Calculated properties

formula; symmetry; functional; result
C2H12F6N2O6P2U2; P-1; r2SCAN+rVV10; "modulus of rigidity 15.7 GPa; Young modulus 41.6 GPa; negative ratio of transverse to axial strain 0.33; ρ 4.30 g/cm^3; bulk modulus (K) 37.3 GPa; elastic anisotropy (universal index) 3.0"
Cd5P2I4; Pm; r2SCAN+rVV10; "ρ 5.03 g/cm^3; formation energy ΔEcp relative to the most competing phases 40 meV atom⁻¹; cohesive energy (E_coh) 2.20 eV atom⁻¹"
Ga8Co4Sr; I4/mmm; r2SCAN; "plasma frequency ωp 3.86 eV; root mean square (RMS) electron velocity on the Fermi surface 4.59 ×10⁵ m/s; electrical resistivity times electron MFP 18.1 ×10⁻¹⁶ Ω m²; minimum plasma energy ħω_p 3.65 eV; ωp,max 3.97 eV; best-axis ρλ 17.9 ×10⁻¹⁶ Ω m²"
SnCu4Mn; F-43m; r2SCAN + SOC; "Cu orbital moment for magnetization along [1 −1 1] 0.002 μB; Cu orbital moment for magnetization along [110] 0.001 μB"